First-principles data

BiSbOSe2 in Cmc21 by r2SCAN+D3(BJ)-ATM (remark: doubtful: it includes the strain energy of another functional's geometry) => energy of mixing from Bi2OSe2 and Sb2OSe2 in the Cmc21 structure 23.89 meV/atom